DFT results

r2SCAN+SOC predicts that holes in the valence band of trigonal GST (remark: The undoped crystal's own electrons and holes change the coefficient by 10 μV/K or more up to 10¹⁸ per cm³ at 300 K, up to 10¹⁹ at 600 K and up to 10²⁰ at 900 K, and the second set's often at heavier doping and lower temperature too. Those values hang on the gap, and on giving electrons and holes the same relaxation time. r2SCAN usually makes a gap too narrow. HSE06 gives these bands a gap of 0.25 eV) has a 900 K Seebeck coefficient when doped to 1e+20 carriers per cubic centimeter of 210 μV/K and a 900 K Seebeck coefficient when doped to 1e+21 carriers per cubic centimeter of 85 μV/K.
r2SCAN+rVV10 predicts that C9H21CuIN3 (space group P-1) has a Cu-site Vzz of 10.0 ×10²¹ V/m², a quadrupole asymmetry parameter for copper of 0.93, an abs(CQ) for Cu of 53.4 MHz, a highest Cu NQR frequency of 30.3 MHz, an I-site Vzz of 37.0 ×10²¹ V/m² and a quadrupole asymmetry parameter for iodine of 0.03.